Calculated properties

r²SCAN predicts that the Au-Pb-Bi compound AuPbBi (P3m1, trigonal) has an electronic density of states near the Fermi level (within about 0.2 eV) of 0.415 states/eV per atom and a mean carrier speed at the Fermi energy of 8.966 10⁵ m/s.

LDA (VWN) predicts that the Pd-Au-Ni-Sn compound PdAuNiSn₂ (P3m1, trigonal) (+1% isotropic strain within the (101̄0) plane) has an electronic density of states near the Fermi level (within about 0.2 eV) of 0.407 states/eV per atom.

LDA predicts that the Ti-Al compound TiAl₈ (I4/mmm, tetragonal) has an electronic density of states near the Fermi level (within about 0.2 eV) of 0.569 states/eV per atom.

WC predicts that ThAu2In (Fm-3m) (remark: doubtful) has an electronic density of states near the Fermi level (within about 0.2 eV) of 0.449 states/eV per atom and a mean carrier speed at the Fermi energy of 8.337 10⁵ m/s.

r²SCAN gives the (010) surface plane of iron germanide (Fe₉Ge) (C2/m, monoclinic) (slab thickness = 6.0 Å) an electronic density of states near the Fermi level (within about 0.2 eV) of 0.679 states/eV per atom, a degree of spin polarisation around EF of -52.93 % and a largest on-site spin moment of 3.004 μB.

vdW-DF2 predicts that the (100) surface plane of SrNi₂Si₂N (I4/mmm, tetragonal) (slab thickness = 3.8 Å) has an electronic density of states near the Fermi level (within about 0.2 eV) of 0.564 states/eV per atom.

LDA+SOC predicts that zinc rhodium telluride (ZnRhTe) (F4̄3m, cubic) (+2.4% isotropic strain within the (110) plane) (remark: doubtful: the differences between the cells may be largely numerical noise or rounding) has an electronic density of states near the Fermi level (within about 0.2 eV) of 0.477 states/eV per atom.

vdW-DF predicts that Pb₃Ge₃Si₂ (R3m, rhombohedral) (using the Sn₃Ge₃Si₂ cell parameters) has an electronic density of states near the Fermi level (within about 0.2 eV) of 0.265 states/eV per atom.